Calculations on ZnS0.4375Se0.5625/Zn0.375Cd0.625S on ZnSe(001) with HSE06+SOC yield a conduction band lineup (Zn0.375Cd0.625S measured from ZnS0.4375Se0.5625) of -0.584 eV, a valence band lineup (ZnS0.4375Se0.5625 measured from Zn0.375Cd0.625S) of 0.464 eV, a computed energy gap of ZnS0.4375Se0.5625 of 2.549 eV and a computed energy gap of Zn0.375Cd0.625S of 2.429 eV.
With HSE06+BSE, we obtain for triclinic C10H10O4S2 [P-1] (at 8 GPa) a lowest direct exciton binding energy of 0.797 eV and a refractive index n at 589 nm with electron-hole interaction of 2.178.